First-principles data

* Cs4Mg3Br4Cl6 (I4/mmm, No. 139): DFT-r2SCAN volume of the conventional unit cell 1028 Å³, number of atoms in the cell 34
* WS2 (Pmn21): HSE06+D3(BJ) volume of the unit cell 206.1 Å³, number of atoms in the cell 12
* Mg2Cd2SSeTe2 (Pmm2, No. 25): DFT-PBEsol conventional cell volume 234.3 Å³, number of formula units Z 1, volume per atom 29.29 Å³
* MgCu5 (P-62m): EAM (force field) unit cell volume 84.88 Å³, number of formula units Z 1
* RhAg2Zn5 (I4/mmm, No. 139): DFT-PBEsol cell volume (16 atoms) 227.8 Å³, volume per atom 14.24 Å³
* PdAuCuZn (Pmmm, No. 47): rMS-RPBEl volume of the unit cell (Z = 1) 56.74 Å³, volume per atom 14.19 Å³
* CSe (Pnma, No. 62): HSE06+D3 cell volume 264.2 Å³, number of atoms in the cell 8
* Ruddlesden-Popper Sr2ZrO4 (I4/mmm): DFT-PBE unit cell volume (Z = 2) 220.3 Å³
* Sr2LuBiO6 (P2_1/c, No. 14): DFT-r2SCAN volume of the unit cell (Z = 2) 290.2 Å³
* CdCl2 (P4/nmm, No. 129): HSE06+D3 volume of the conventional unit cell (Z = 2) 136.4 Å³, volume per atom 22.74 Å³
* ReSn4 (I4/mmm, No. 139): PET-OMat-S (machine-learned potential) unit cell volume (Z = 2) 256.9 Å³, volume per atom 25.69 Å³
* Ag4SeF2 (P2/m): DFT-r2SCAN conventional cell volume (7 atoms) 130.9 Å³, volume per atom 18.70 Å³
* Sr2HfNbO6 (P4/mmm, No. 123): DFT-PBEsol unit cell volume (10 atoms) 133.6 Å³
* Sr2SnS3 (C2/c): SevenNet-l3i5 (machine-learned potential) conventional cell volume (24 atoms) 654.7 Å³, volume per atom 27.28 Å³
* Nb3NiSi3 (Immm): DFT-PBEsol volume of the unit cell 413.0 Å³, number of formula units Z 4
* Zr2Cu4GaAl (P-3m1, No. 164): DFT-r2SCAN unit-cell volume 121.5 Å³, number of formula units Z 1
* GdHf6NbO16 (P1, No. 1): DFT-r2SCAN unit cell volume 282.7 Å³, number of formula units Z 1
* Sr2Y2O5 (P4/mmm, No. 123): MS2 volume of the unit cell 151.4 Å³, number of formula units Z 1
* FeO (I-4m2, No. 119): r2SCAN+U volume of the unit cell 49.36 Å³, number of atoms in the cell 4
* ZnCdP4 (Pc, No. 7): MS1 unit cell volume 258.7 Å³, number of formula units Z 2
* willemite-II Si3N4: BLYP unit cell volume (Z = 4) 282.0 Å³
* CsH2As (Amm2, No. 38): PET-OMat-S+D3(BJ) (machine-learned potential) unit cell volume (Z = 2) 183.7 Å³
* LuCuGa (P63/mmc): DFT-HSE06 unit cell volume 110.8 Å³, number of atoms in the cell 6
* ScCo3Al4 (Im-3m, No. 229): DFT-PBEsol volume of the unit cell (Z = 2) 209.3 Å³